Calculated properties

Sr3Pd4In7 in C2/m by r2SCAN meta-GGA -> mean Bader charge (Sr) 1.37 e, mean Bader charge (Pd) -1.02 e, mean Bader charge (In) 0.00 e
ordered Ba0.5Ca0.5Pt5 in Pmmm, #47 by r2SCAN meta-GGA -> mean Bader basin volume (Ba) 22.1 Å³, mean Bader basin volume (Ca) 13.3 Å³, mean Bader basin volume (Pt) 19.0 Å³
LuAu3Al7 in R-3c, Lu 4d5/2 core level by HSE06 hybrid DFT -> binding energy from the Fermi level 190.82 eV
ZnCaBaCs2Se4 in Cm, #8 by r2SCAN meta-GGA -> volume 36.7 Å³ per atom
CdRb2Cl3F in Immm, #71 by r2SCAN+rVV10 -> field gradient Vzz (F) 9.68 ×10²¹ V/m², field gradient's asymmetry (F) 0.07
VOF in P2/m by r2SCAN+U -> density 4.41 g/cm³, energy above competing phases 67 meV/atom; vs experiment: VOF (rutile, P42/mnm): density = 4.46 g/cm³ (directly observed density)
In2Rb2Sb2O in C2/m, #12 by r2SCAN+rVV10 -> field gradient Vzz (O) 10.9 ×10²¹ V/m², field gradient's asymmetry (O) 0.01, quadrupole coupling size (O) 6.74 MHz, highest NQR line (O) 2.02 MHz
(0001)-oriented BiIn2 surface in P6_3/mmc, #194 by r2SCAN+rVV10 -> work function 4.09 eV